Computed values

Crystal, Space group, Theory, Result
NaNd(SO4)2, P-1, r2SCAN, average atomic basin volume of sodium from Bader analysis 9.1 Å^3; average atomic basin volume of neodymium from Bader analysis 15.7 Å^3; average atomic basin volume of sulfur from Bader analysis 3.4 Å^3; average atomic basin volume of oxygen from Bader analysis 15.2 Å^3
BiCdVO5, Pna21, r2SCAN, average atomic basin volume of bismuth from Bader analysis 19.2 Å^3; average atomic basin volume of cadmium from Bader analysis 15.2 Å^3; average atomic basin volume of vanadium from Bader analysis 7.4 Å^3; average atomic basin volume of oxygen from Bader analysis 14.6 Å^3
V2Rh3Ir3, Pmmm, r2SCAN, average atomic basin volume of vanadium from Bader analysis 8.7 Å^3; average atomic basin volume of rhodium from Bader analysis 14.2 Å^3; average atomic basin volume of iridium from Bader analysis 16.3 Å^3
CaAgAl2, R-3m, r2SCAN, average atomic basin volume of calcium from Bader analysis 14.4 Å^3; average atomic basin volume of silver from Bader analysis 26.5 Å^3; average atomic basin volume of aluminum from Bader analysis 19.8 Å^3
Li3P11, Cm, r2SCAN, average atomic basin volume of lithium from Bader analysis 4.0 Å^3; average atomic basin volume of phosphorus from Bader analysis 25.2 Å^3
SrAu5Zn2, Immm, r2SCAN, average atomic basin volume of strontium from Bader analysis 19.0 Å^3; average atomic basin volume of gold from Bader analysis 22.9 Å^3; average atomic basin volume of zinc from Bader analysis 13.3 Å^3
Gd3Ag3Ge2Si, P-62m, r2SCAN, average atomic basin volume of gadolinium from Bader analysis 18.1 Å^3; average atomic basin volume of silver from Bader analysis 20.9 Å^3; average atomic basin volume of germanium from Bader analysis 24.8 Å^3; average atomic basin volume of silicon from Bader analysis 20.8 Å^3
La2IrIn8, P4/mmm, r2SCAN, average atomic basin volume of lanthanum from Bader analysis 23.3 Å^3; average atomic basin volume of iridium from Bader analysis 25.3 Å^3; average atomic basin volume of indium from Bader analysis 25.7 Å^3
SrTiTaIr2, I-4m2, r2SCAN, average atomic basin volume of strontium from Bader analysis 17.7 Å^3; average atomic basin volume of titanium from Bader analysis 11.0 Å^3; average atomic basin volume of tantalum from Bader analysis 16.6 Å^3; average atomic basin volume of iridium from Bader analysis 29.1 Å^3
Lu3Ru, Pnma, r2SCAN, average atomic basin volume of lutetium from Bader analysis 20.8 Å^3; average atomic basin volume of ruthenium from Bader analysis 34.6 Å^3
Tl2SmDyS4, P2/m, r2SCAN+rVV10, average atomic basin volume of thallium from Bader analysis 29.6 Å^3; average atomic basin volume of samarium from Bader analysis 17.6 Å^3; average atomic basin volume of dysprosium from Bader analysis 15.8 Å^3; average atomic basin volume of sulfur from Bader analysis 29.3 Å^3
Mg8Ni2In, C2/m, r2SCAN, average atomic basin volume of magnesium from Bader analysis 9.1 Å^3; average atomic basin volume of nickel from Bader analysis 48.4 Å^3; average atomic basin volume of indium from Bader analysis 51.9 Å^3
RbGe3TaO9, P-6c2, r2SCAN, average atomic basin volume of rubidium from Bader analysis 27.7 Å^3; average atomic basin volume of germanium from Bader analysis 7.9 Å^3; average atomic basin volume of tantalum from Bader analysis 8.9 Å^3; average atomic basin volume of oxygen from Bader analysis 16.9 Å^3
Cu2HgGeSe2S2, Fmm2, r2SCAN, average atomic basin volume of copper from Bader analysis 14.6 Å^3; average atomic basin volume of mercury from Bader analysis 24.9 Å^3; average atomic basin volume of germanium from Bader analysis 15.1 Å^3; average atomic basin volume of selenium from Bader analysis 27.4 Å^3; average atomic basin volume of sulfur from Bader analysis 24.1 Å^3
CoNi4Ir, P-1, r2SCAN, average atomic basin volume of cobalt from Bader analysis 10.0 Å^3; average atomic basin volume of nickel from Bader analysis 10.5 Å^3; average atomic basin volume of iridium from Bader analysis 16.1 Å^3
Ti3TaFe8, R3m, r2SCAN, average atomic basin volume of titanium from Bader analysis 10.7 Å^3; average atomic basin volume of tantalum from Bader analysis 16.2 Å^3; average atomic basin volume of iron from Bader analysis 13.9 Å^3